ScK3S3 (C2/m) / r2SCAN+rVV10 / field gradient Vzz (Sc): 3.68 ×10²¹ V/m² / field gradient's asymmetry (Sc): 0.08 / quadrupole coupling size (Sc): 19.6 MHz / highest NQR line (Sc): 4.19 MHz
CuPd6Ta (P4/mmm) / r2SCAN meta-GGA / field gradient Vzz (Ta): -4.36 ×10²¹ V/m² / field gradient's asymmetry (Ta): 0.00 / quadrupole coupling size (Ta): 334 MHz / highest NQR line (Ta): 71.5 MHz / field gradient Vzz (Cu): 0.48 ×10²¹ V/m² / field gradient's asymmetry (Cu): 0.00
Ag5Sb4 (I4/mmm) / r2SCAN meta-GGA / field gradient Vzz (Sb): 9.76 ×10²¹ V/m² / field gradient's asymmetry (Sb): 0.08 / quadrupole coupling size (Sb): 128 MHz / highest NQR line (Sb): 38.4 MHz
RhHfLa (P4/nmm) / r2SCAN meta-GGA / field gradient Vzz (La): 3.51 ×10²¹ V/m² / field gradient's asymmetry (La): 0.00 / quadrupole coupling size (La): 17.5 MHz / highest NQR line (La): 3.75 MHz / field gradient Vzz (Hf): 16.4 ×10²¹ V/m² / field gradient's asymmetry (Hf): 0.00
Al4AgSr (Cmcm) / r2SCAN meta-GGA / field gradient Vzz (Sr): 3.64 ×10²¹ V/m² / field gradient's asymmetry (Sr): 0.28 / quadrupole coupling size (Sr): 26.8 MHz / highest NQR line (Sr): 4.44 MHz / field gradient Vzz (Ag): 1.01 ×10²¹ V/m² / field gradient's asymmetry (Ag): 0.14
Ta6PbCs2Cl18 (R-3) / r2SCAN meta-GGA / field gradient Vzz (Ta): -19.2 ×10²¹ V/m² / field gradient's asymmetry (Ta): 0.01 / quadrupole coupling size (Ta): 1475 MHz / highest NQR line (Ta): 316 MHz
W4YNa5O16 (I41/a) / r2SCAN meta-GGA / field gradient Vzz (Y): -2.02 ×10²¹ V/m² / field gradient's asymmetry (Y): 0.00 / field gradient Vzz (W): -17.5 ×10²¹ V/m² / field gradient's asymmetry (W): 0.18
Al4Zn3AgY2 (P-4m2) / r2SCAN meta-GGA / field gradient Vzz (Y): 3.80 ×10²¹ V/m² / field gradient's asymmetry (Y): 0.16 / field gradient Vzz (Ag): -4.23 ×10²¹ V/m² / field gradient's asymmetry (Ag): 0.00
UAgTl2S4 (P2/m) / r2SCAN+rVV10 / field gradient Vzz (Ag): -1.67 ×10²¹ V/m² / field gradient's asymmetry (Ag): 0.66
NbSc2MgN4 (P2/m) / r2SCAN meta-GGA / field gradient Vzz (Mg): -0.09 ×10²¹ V/m² / field gradient's asymmetry (Mg): 0.97 / quadrupole coupling size (Mg): 0.428 MHz / highest NQR line (Mg): 0.114 MHz / field gradient Vzz (Nb): -5.34 ×10²¹ V/m² / field gradient's asymmetry (Nb): 0.41
GaInAu2La (P4/nmm) / r2SCAN meta-GGA / field gradient Vzz (La): 3.53 ×10²¹ V/m² / field gradient's asymmetry (La): 0.00 / quadrupole coupling size (La): 17.6 MHz / highest NQR line (La): 3.77 MHz / field gradient's asymmetry (In): 0.00
IrCrSe4 (P21/c) / r2SCAN meta-GGA / field gradient Vzz (Cr): 0.91 ×10²¹ V/m² / field gradient's asymmetry (Cr): 0.41 / quadrupole coupling size (Cr): 3.30 MHz / highest NQR line (Cr): 1.69 MHz
Au8Cu2Hf (C2/m) / r2SCAN meta-GGA / field gradient Vzz (Cu): -0.32 ×10²¹ V/m² / field gradient's asymmetry (Cu): 0.81
SnInIrCa (Amm2) / r2SCAN meta-GGA / field gradient Vzz (In): 12.1 ×10²¹ V/m² / field gradient's asymmetry (In): 0.21 / quadrupole coupling size (In): 226 MHz / highest NQR line (In): 37.5 MHz / field gradient Vzz (Sn): 13.8 ×10²¹ V/m² / field gradient's asymmetry (Sn): 0.34
Au2Pd5Ta (I4/mmm) / r2SCAN meta-GGA / field gradient Vzz (Ta): -5.39 ×10²¹ V/m² / field gradient's asymmetry (Ta): 0.00 / quadrupole coupling size (Ta): 413 MHz / highest NQR line (Ta): 88.6 MHz
SnAu3Ca (P4/nmm) / r2SCAN meta-GGA / field gradient Vzz (Ca): 1.00 ×10²¹ V/m² / field gradient's asymmetry (Ca): 0.00 / quadrupole coupling size (Ca): 0.986 MHz / highest NQR line (Ca): 0.211 MHz / field gradient Vzz (Sn): 2.40 ×10²¹ V/m² / field gradient's asymmetry (Sn): 0.00